formula; symmetry; functional; result
Al5C3N; P63/mmc; r²SCAN; "Fröhlich coupling constant α for electrons 0.770; electron polaron binding energy 65 meV; e⁻ polaron eff. mass 0.42 m_0; average longitudinal optical (LO) phonon energy 83 meV"
ordered Mg₀.₂₅Cd₀.₂₅Zn₀.₅Se; I-42m, No. 121; r2SCAN+rVV10 and r2SCAN; "Fröhlich coupling constant α for electrons 0.480; electron polaron binding energy 15 meV; e⁻ polaron eff. mass 0.16 m_0; hole polaron coupling constant (Froehlich alpha) 1.06; h⁺ polaron binding energy 33 meV; average longitudinal optical (LO) phonon energy 30 meV"
As₂Se₂S; R-3m, No. 166; r2SCAN+rVV10 and r2SCAN; "Fröhlich coupling constant α for electrons 0.387; electron polaron binding energy 9.2 meV; e⁻ polaron eff. mass 0.16 m_0; average longitudinal optical (LO) phonon energy 24 meV"
Ba₂ScInS₅; Cmc2₁, No. 36; r2SCAN+rVV10 and r2SCAN; "Fröhlich coupling constant α for electrons 1.82; electron polaron binding energy 61 meV; e⁻ polaron eff. mass 0.86 m_0; hole polaron coupling constant (Froehlich alpha) 2.70; h⁺ polaron binding energy 93 meV"